At the r2SCAN meta-GGA level, bcc elemental chromium shows a free-carrier plasma frequency of 1.98 eV, a √⟨v_F²⟩ of 4.31 ×10⁵ m/s and a ρλ of 57.2 ×10⁻¹⁶ Ω m².
According to r2SCAN+U, CaAg2CoF6 (P2_1/c, no. 14) has a net magnetic moment μ of 0.30 Bohr magnetons per atom.
According to SevenNet-l3i5 (machine-learned potential), Pb4SiGe3 (Pmm2, no. 25) (remark: doubtful: it relaxed to a cell whose proportions differ from the given one's by over 8%) has a volume per atom of 31.3 Å³ per atom.
At the HSE06 hybrid DFT level, CaCeTiN3 (C2/c, no. 15) shows a calculated bandgap of 1.94 eV.
According to r2SCAN+U shifted to the HSE06 gap, Zn2MnTaO6 (P1, no. 1) has a direct-transition absorption onset at α = 1 × 10⁴ cm⁻¹ of 3.07 eV, a calculated onset–gap separation (E_onset − E_gap) of 0.33 eV, a direct-transition absorption onset at α = 10 × 10⁴ cm⁻¹ of 4.06 eV, a linear absorption coefficient (direct transitions, 589 nm) of 0.00 per μm and a photovoltaic efficiency limit of a 0.5 μm film from direct optical transitions of 3.2 %.
At the r2SCAN meta-GGA level, Rh2WIn (P4/mmm) shows a number of 4d electrons per rhodium atom in filled states of 8.3, a barycentre of the filled part of the Rh 4d band referenced to the Fermi energy of -3.05 eV, a number of 5d electrons per tungsten atom in filled states of 4.7, a barycentre of the filled part of the W 5d band referenced to the Fermi energy of -3.10 eV, a number of 5s electrons per indium atom in filled states of 1.0 and a barycentre of the filled part of the In 5s band referenced to the Fermi energy of -7.00 eV.
At the HSE06 hybrid DFT level, Hf4ZrCu (P4/mmm, no. 123) shows a calculated bandgap of 0.00 eV.
According to r2SCAN+rVV10, Tl3LaPu2Te6 (C2/m, no. 12) has a calculated bandgap of 0.61 eV.